Simulation summary

* BeHgCdS3 [Imm2]: r2SCAN meta-GGA volume of the unit cell 257.5 Å³, number of atoms in the cell 12
* ReAuO4 [#82]: mBEEF cell volume 238.9 Å³, number of formula units Z 2, volume per atom 19.91 Å³
* IrHgRbCl6 [#149]: r2SCAN+rVV10 conventional cell volume (Z = 1) 265.1 Å³
* BiSc4Sb3Te4 [#107]: r2SCAN meta-GGA conventional cell volume (24 atoms) 670.5 Å³
* HfTaSi2C4 [P3m1]: MS-PBEl cell volume V (Z = 1) 102.0 Å³
* ZnAs2 [#96]: HSE06 hybrid DFT volume of the conventional unit cell 568.8 Å³, number of atoms in the cell 24
* ZrBa2Li2S5 [#12]: r2SCAN+D3(BJ) unit cell volume (20 atoms) 458.9 Å³
* Sn2InNi4Sb [#139]: r2SCAN meta-GGA volume of the conventional unit cell 283.5 Å³, number of formula units Z 2, volume per atom 17.72 Å³